According to rigid-ion Morse (force field), Zn<sub>3</sub>MgO<sub>4</sub> (space group Cmmm, no. 65) has a volume of the conventional unit cell of 146.7 Å³ and a number of formula units Z of 2.
According to DFT-PBE, CsIO<sub>3</sub> (space group R3m, no. 160) has a volume of the conventional unit cell (hexagonal axes) of 332.6 Å³ and a number of atoms in the cell of 15.
According to MACE-MPA-0 (machine-learned potential), Pd<sub>13</sub>Ti<sub>3</sub> (space group P-6m2, no. 187) has a volume of the conventional unit cell of 244.0 Å³ and a number of atoms in the cell of 16.
At the rVV10 level, SiP (space group C2/m) shows a volume of the conventional unit cell of 502.6 Å³, a number of atoms in the cell of 24 and a volume per atom of 20.94 Å³.
At the DFT (LDA) level, PtNiTa<sub>6</sub> (space group Pm-3, no. 200) shows a volume of the conventional unit cell (8 atoms) of 128.7 Å³.
At the DFT-PBEsol level, Ti4Ir7Co (space group C2/m) shows a volume of the conventional unit cell (24 atoms) of 361.7 Å³ and a volume per atom of 15.07 Å³.
At the DFT (r2SCAN) level, EuMn2P2 (space group P-3m1) shows a volume of the conventional unit cell (Z = 1) of 99.45 Å³ and a volume per atom of 19.89 Å³.
At the rVV10 level, PdNiPt<sub>2</sub>O<sub>8</sub> (space group P-1, no. 2) shows a volume of the conventional unit cell of 137.3 Å³ and a number of atoms in the cell of 12.
At the DFT-PBEsol level, GaAl2As3 (space group P3m1) shows a volume of the conventional unit cell (Z = 1) of 136.7 Å³.
At the DFT (r2SCAN) level, Sr<sub>2</sub>OF<sub>2</sub> (space group P-3m1, no. 164) shows a volume of the conventional unit cell (5 atoms) of 82.75 Å³.
According to PET-OMat-S (machine-learned potential), Zn<sub>2</sub>HgCdTe<sub>4</sub> (space group Pm, no. 6) has a volume of the conventional unit cell of 264.0 Å³ and a number of formula units Z of 1.
According to DFT-PBE, In<sub>10</sub>P<sub>8</sub>SbAs (space group Pm, no. 6) has a volume of the conventional unit cell of 554.4 Å³, a number of formula units Z of 1 and a volume per atom of 27.72 Å³.